Calculated properties

formula	symmetry	method	result
F2HPS	P2_1/c, No. 14	r2SCAN+rVV10	n(P 3p) per atom summed over filled states 1.8; centre of gravity of the occupied P 3p states with respect to the top of the valence band -6.09 eV; n(H 1s) per atom summed over filled states 0.9; centre of gravity of the occupied H 1s states with respect to the top of the valence band -5.22 eV; n(S 3p) per atom summed over filled states 4.5; centre of gravity of the occupied S 3p states with respect to the top of the valence band -1.10 eV
Ba2Pd3P	Pmm2	DFT (r2SCAN)	n(Ba 5p) per atom summed over filled states 6.0; DOS-weighted average of E − EF over occupied Ba 5p states -13.38 eV; n(Pd 4d) per atom summed over filled states 9.5; DOS-weighted average of E − EF over occupied Pd 4d states -2.65 eV; n(P 3p) per atom summed over filled states 4.1; DOS-weighted average of E − EF over occupied P 3p states -2.90 eV